First-principles data

| formula | space group | functional | remark | result |
|---|---|---|---|---|
| Fe₅Ga₂Si | I4/mmm | DFT-r2SCAN | - | total spin moment 0.00 μB/formula unit |
| Pt₂Cd | I4₁/amd | DFT-r2SCAN | - | total magnetic moment per formula unit 0.00 μB |
| Mn₆Zn₂CN | Fm3̄m | mBEEF | another spin order may be lower | total spin moment per formula unit 20.98 μB |
| Pr₅Sn₃ | P6₃/mcm | DFT-r2SCAN | 4f moments left out; the magnetic order is undecided | total spin moment 0.69 μB/formula unit |
| Ca₃N₄ | C2/m | DFT-r2SCAN | - | total spin moment per formula unit 0.00 μB |
| Ta₅Fe | P4/mmm | DFT-r2SCAN | - | total spin moment 0.00 μB per formula unit |
| BaMo₆S₈ | R3̄ | DFT-r2SCAN | - | magnetic moment 1.92 μB/formula unit |
| Ni₃₁FeO₃₂ | Pm3̄m | r²SCAN+U | - | magnetic moment 2.00 μB/formula unit |
| MnCo₃B₄ | Pm | DFT-r2SCAN | - | magnetic moment 2.26 μB per formula unit |
| AgMgF₃ | Pnma | DFT-r2SCAN | - | magnetic moment per formula unit 0.00 μB |
| Hf₂Ir₂PtZn | P3̄m1 | DFT-r2SCAN | - | net moment 0.00 μB/formula unit |
| HfCo₂Al | I4/mmm | mBEEF | another spin order may be lower | total spin moment 1.0 μB/formula unit |